Computed values

Calculations on ordered Hg0.5Zn0.5Se (space group P-4m2) with rev-vdW-DF2 yield a unit cell volume of 105.5 Å³ and a number of atoms in the cell of 4.
With r²SCAN, we obtain for Nb4Si3 (space group I4/mcm) a unit cell volume (140 atoms) of 2218 Å³ and a volume per atom of 15.84 Å³.
With PBEsol, we obtain for C15 ZrCo2 (space group Fd-3m) a unit cell volume (24 atoms) of 314.8 Å³.
Calculations on InGeSb (space group Cm) with r²SCAN yield a unit cell volume of 299.2 Å³, a number of atoms in the cell of 12 and a volume per atom of 24.93 Å³.
With r²SCAN, we obtain for Y2Mn2Zn15 (space group R-3m) a unit cell volume (hexagonal axes) of 889.2 Å³ and a number of atoms in the cell of 57.
With r²SCAN, we obtain for Mg2GeSeBrCl3 (space group P3m1) a unit cell volume of 206.6 Å³, a number of formula units Z of 1 and a volume per atom of 25.83 Å³.
Calculations on Cd3Ag2 (space group P4/mmm) with PET-OMat-S (machine-learned potential) yield a unit cell volume (10 atoms) of 200.4 Å³ and a volume per atom of 20.04 Å³.
Calculations on MgAg2SnSe3Te (space group Cm) with r²SCAN+SOC yield a unit cell volume (Z = 2) of 461.7 Å³.
With AM05, we obtain for strontium plumbate (SrPbO3) (space group I4/mcm) a unit cell volume (Z = 4) of 299.9 Å³.
With PBEsol, we obtain for HfZr2ZnP (space group Cmc21) a unit cell volume (20 atoms) of 380.0 Å³.
Calculations on CaPtP (space group P-6m2) with PBEsol yield a unit cell volume of 58.56 Å³ and a number of formula units Z of 1.
With r²SCAN+rVV10, we obtain for Li2In2SiSe6 (space group Cc) a unit cell volume (Z = 4) of 1107 Å³.
Calculations on LuAg2 (space group I4/mmm) with PBEsol yield a unit cell volume of 117.0 Å³ and a number of formula units Z of 2.
With PBE, we obtain for rock-salt NbC (space group Fm-3m) a unit cell volume of 90.99 Å³ and a number of atoms in the cell of 8.
Calculations on PbSiGe2 (space group P2) with PET-OMat-S (machine-learned potential) yield a unit cell volume of 88.60 Å³, a number of atoms in the cell of 4 and a volume per atom of 22.15 Å³.
With r²SCAN+D3(BJ)-ATM+SOC, we obtain for Nb2Ru (space group Fmmm) a unit cell volume (Z = 4) of 196.9 Å³.
Calculations on ordered K0.5Rb0.5NaS (space group P4mm) with HSE06 yield a unit cell volume (6 atoms) of 162.5 Å³.
With SevenNet-0 (machine-learned potential), we obtain for Ni2In3 (space group P-3m1) a unit cell volume of 90.58 Å³, a number of atoms in the cell of 5 and a volume per atom of 18.12 Å³.
Calculations on SnGe (space group Cm) with PBE yield a unit cell volume of 724.7 Å³ and a number of formula units Z of 12.
With r²SCAN+D3, we obtain for rock-salt ytterbium monoselenide (space group Fm-3m) a unit cell volume of 193.0 Å³ and a number of formula units Z of 4.
With r²SCAN+rVV10, we obtain for ordered Rb0.25K0.5Na0.25I (space group P2/m) a unit cell volume (8 atoms) of 336.2 Å³.
Calculations on ordered ZnSe0.5Te0.5 (space group P3m1) with vdW-DF-C09 yield a unit cell volume of 101.1 Å³ and a number of atoms in the cell of 4.
Calculations on Cs3Rb3MnCl8 (space group R-3m) with r²SCAN+U+rVV10 yield a unit cell volume (hexagonal axes) of 1714 Å³ and a number of formula units Z of 3.
Calculations on CaCoO3 (space group P21/c) with r²SCAN+U yield a unit cell volume (Z = 4) of 213.6 Å³.